Computed values

Crystal & Space group & Theory & Result \\
\hline
L10 AuCu & No. 123 & TPSS & unit cell volume (2 atoms) 28.99 Å³ \\
LuNbO4 & Cmc21 & PBEsol & unit cell volume (24 atoms) 310.2 Å³ \\
tetragonal Ru$_{2}$Sn$_{2}$Th & No. 139 & PET-OMat-S (machine-learned potential) & unit cell volume 218.6 Å³; number of formula units Z 2 \\
CuP3O8 & C2/m & r2SCAN & unit cell volume (24 atoms) 289.3 Å³ \\
tetragonal Ag$_{3}$GeTe$_{4}$ & No. 121 & r2SCAN & unit cell volume 498.2 Å³; number of formula units Z 2; volume per atom 31.14 Å³ \\
Sr2TiNbO6 & P4/mmm & BLYP & unit cell volume (10 atoms) 132.6 Å³ \\
ZrPtSi2 & Pmc21 & PBEsol & unit cell volume 129.2 Å³; number of atoms in the cell 8 \\
rhombohedral C$_{6}$CdCu$_{3}$KN$_{6}$ & No. 146 & r2SCAN & unit cell volume (hexagonal axes) 1021 Å³; number of atoms in the cell 51 \\
CuAu-type BiNa & - & PBEsol & unit cell volume 55.59 Å³; number of formula units Z 1 \\
cubic Bi$_{4}$Ge$_{3}$O$_{12}$ & No. 220 & HSE06 & unit cell volume (76 atoms) 1193 Å³ \\
trigonal Ag$_{3}$CaLi$_{2}$ & No. 164 & LDA & unit cell volume (6 atoms) 107.8 Å³ \\
orthorhombic Ba$_{2}$O$_{7}$Ta$_{2}$ & No. 63 & r2SCAN & unit cell volume 651.2 Å³; number of formula units Z 4 \\
Mg2Cu2SnGe & P-4m2 & r2SCAN & unit cell volume 109.7 Å³; number of formula units Z 1 \\
cubic Ta$_{2}$Zr & No. 227 & SCAN & unit cell volume 473.3 Å³; number of atoms in the cell 24 \\
HfIrRhNi & Pmmm & SevenNet-l3i5 (machine-learned potential) & unit cell volume (4 atoms) 59.75 Å³; volume per atom 14.94 Å³ \\
trigonal InS$_{3}$Si & No. 162 & optB86b-vdW & unit cell volume 218.7 Å³; number of formula units Z 2 \\